1. wilhelmkleinite (ZnFe2As2O10H2): r²SCAN+U Vzz at the Zn nucleus -4.14 ×10²¹ V/m², Zn-site field-gradient asymmetry parameter 0.50, magnitude of CQ(Zn) 12.2 MHz, highest NQR transition frequency for Zn 3.50 MHz, Vzz at the Fe nucleus 2.12 ×10²¹ V/m², Fe-site field-gradient asymmetry parameter 0.55
2. LaPtGa2Al4 in P4/mmm: r2SCAN unscreened plasma frequency 4.16 eV, r.m.s. Fermi speed 8.09 ×10⁵ m/s, ρ·λ 24.4 ×10⁻¹⁶ Ω m², ħω_p,min 3.53 eV, largest principal plasma frequency 4.45 eV, resistivity–mean free path product along the best axis 22.4 ×10⁻¹⁶ Ω m²